First-principles data

formula, symmetry, case, method, remark, result
NbPd3(001) [I4/mmm]/TiO2(112) [I4_1/amd] junction, -, -, r2SCAN+rVV10, this method failed a lab check: work of separation, W_sep 2.63 J m-2
YTi2O5, Pmn2_1, -, r2SCAN+U, -, net spin moment 0.0 μ_B/atom
BaCl2·H2O, Pnma, O monovacancy (VO), r2SCAN with HSE06 band edges, further charges may be stable, (2+/0) defect level above the top of the valence band 1.83 eV; (2+/0) defect level below the bottom of the conduction band 4.78 eV
CdZnSi2P4, I-4, at 600 K, r2SCAN, -, frequency below which phonons contribute 50% of κL 43 cm^-1; frequency below which phonons contribute 90% of κL 104 cm^-1
Ca2HfTaAs4, P2/m, -, r2SCAN, -, incompressibility 85 GPa
Ca4ScGa5, P4/mmm, -, r2SCAN, -, interband imaginary permittivity ε″ at 0.5 eV 64; interband imaginary permittivity ε″ at 0.75 eV 39; interband imaginary permittivity ε″ at 1 eV 20; interband imaginary permittivity ε″ at 1.25 eV 19; interband imaginary permittivity ε″ at 1.5 eV 20; interband imaginary permittivity ε″ at 2 eV 16
PuAlSiH, P-6m2, -, r2SCAN, -, resistivity–mean free path product along the worst axis 359 ×10⁻¹⁶ Ω m²
HfFe6Ga6, Immm, -, r2SCAN, -, atomic volume 14 Å³ per atom
ScHfCoRh, F-43m, -, r2SCAN, "metallic, and in good metals electrons carry most of the heat", K/G 2.02; speed of longitudinal sound waves 5.04 km/s; speed of sound (transverse waves) 2.75 km/s; mean sound velocity vm 3.07 km/s; Debye temperature TD 359 K; glass limit of κ_lat 0.91 W/(m K)
Sr4SnSe5, I4, "(100) facet, terminated by a half-occupied layer of SnSe over SrSe", r2SCAN+rVV10, -, calculated surface gap 1.99 eV
Mg8ZnGa2, C2/m, -, r2SCAN, -, principal EFG component Vzz at the Zn site -1.64 ×10²¹ V/m²; ηQ(Zn) 0.35; size of the Zn NMR quadrupolar coupling CQ 4.84 MHz; highest nuclear quadrupole resonance frequency of zinc 1.42 MHz; principal EFG component Vzz at the Ga site 2.26 ×10²¹ V/m²; ηQ(Ga) 0.93
Li8TaO6, P-1, -, r2SCAN, -, number of electrons in occupied 5d states per Ta atom 2.8; occupied Ta 5d band center relative to the valence band maximum -5.71 eV; number of electrons in occupied 2p states per O atom 5.3; occupied O 2p band center relative to the valence band maximum -6.02 eV
Al4CO4, Cmc21, -, r2SCAN, -, calculated band gap 4.3 eV
BiGaO3, R3c, -, r2SCAN, -, conduction-band effective mass 0.56 m_0
XeF4(10-2) [P2_1/c]/CdCN2(11-20) [R-3m] junction, -, -, r2SCAN+rVV10, -, W_sep 0.70 J m-2; minimum interfacial distance 2.20 Å; dipole-induced potential shift at the interface 1.58 eV
TcO2F3, P-1, -, r2SCAN+rVV10, -, number of electrons in occupied 4d states per Tc atom 4.0; occupied Tc 4d band center relative to the valence band maximum -4.48 eV; number of electrons in occupied 2p states per O atom 4.3; occupied O 2p band center relative to the valence band maximum -1.95 eV; number of electrons in occupied 2p states per F atom 5.5; occupied F 2p band center relative to the valence band maximum -2.19 eV
CaCoPt2Si2, Cmmm, -, r2SCAN, -, principal EFG component Vzz at the Ca site -0.19 ×10²¹ V/m²; ηQ(Ca) 0.69; size of the Ca NMR quadrupolar coupling CQ 0.183 MHz; highest nuclear quadrupole resonance frequency of calcium 0.037 MHz; principal EFG component Vzz at the Co site 3.77 ×10²¹ V/m²
LaScRh2Te2, P-4m2, -, r2SCAN, -, heat of formation -1.2 eV/atom
Pb2CGe, R3m, "(11-20) facet, film thickness 6.1 Å", PBEsol+D3(BJ), -, density of states within about 0.2 eV of the Fermi energy 0.341 states/eV per atom
Ta2Nb2Ru5Co, Cm, "Cm configuration, 80% heteroatomic pairs", r2SCAN, -, density of states within about 0.4 eV of the Fermi energy 0.574 states/eV per atom
Co0.88P0.12 glass, -, -, r2SCAN, a learned potential made the glass; some cells are partly ordered, ρ 8.44 g/cm^3
CdMnS2, P3m1, -, r2SCAN, -, effective mass of electrons in the (001) plane 0.27 m_0; electron m* (∥ c) 0.31 m_0
Y3ScSb2, Immm, -, r2SCAN+rVV10, -, DOS at the Fermi level (SOC included) 0.88 per eV per atom
Na3Ag3CuCl8, C2/m, -, r2SCAN shifted to the HSE06 gap, -, calculated E_onset − Eg 0.06 eV; direct absorption onset at α = 10 μm⁻¹ 4.85 eV; direct absorption coefficient at 589 nm 1.7 per μm; ideal solar conversion efficiency of a 0.5 micron thick PV cell without phonon-assisted absorption 18.2 %
PbMgMnBr6, P-31c, -, r2SCAN+U+rVV10, -, net spin moment 0.0 μ_B/atom
WFe2Ni5, I4/mmm, -, PBEsol, -, net spin moment 0.7 μ_B/atom
ordered GaAs0.875P0.125, F-43m, "O atom occupying an As lattice site (OAs), Wyckoff site 4a, x = 0, y = 0, z = 0", HSE06, -, (1+/0) defect level above the top of the valence band 0.96 eV; (1+/0) defect level below the bottom of the conduction band 0.53 eV; (0/1−) defect level above the top of the valence band 1.26 eV; (0/1−) defect level below the bottom of the conduction band 0.23 eV
ScCu5In7, Imm2, -, r2SCAN, -, spectral reflectance R(λ) at 450 nm 72 %; spectral reflectance R(λ) at 550 nm 72 %; spectral reflectance R(λ) at 633 nm 70 %; spectral reflectance R(λ) at 650 nm 70 %
BaCuScTe2Se, Cmcm, Dy on Cu's site, HSE06, further charges may be stable; 4f levels left out, (2+/1+) defect level above the top of the valence band 0.94 eV; (2+/1+) defect level below the bottom of the conduction band 0.07 eV; (1+/0) defect level above the top of the valence band 1.00 eV; (1+/0) defect level below the bottom of the conduction band 0.02 eV
BaMg2V2O8, I4_1/acd, -, r2SCAN, -, square root of the per-axis mean-square displacement (MSD) of Ba at 298 K 0.088 Å; square root of the per-axis mean-square displacement (MSD) of Mg at 298 K 0.078 Å; square root of the per-axis mean-square displacement (MSD) of V at 298 K 0.067 Å; square root of the per-axis mean-square displacement (MSD) of O at 298 K 0.087 Å
Sr2ZnSbP, Cmc21, at 600 K, r2SCAN+rVV10, -, grain-interior phonon thermal conductivity parallel to a at 100 nm grain size 1.4 W/(m K); intragrain lattice thermal conductivity along b for a grain size of 100 nm 0.61 W/(m K); intragranular κ_lat along the c axis (grain size 100 nm) 0.73 W/(m K)
TlCdMoF6, P-31c, -, r2SCAN+U, -, effective mass of electrons in the (001) plane 0.69 m_0; electron m* (∥ c) 0.77 m_0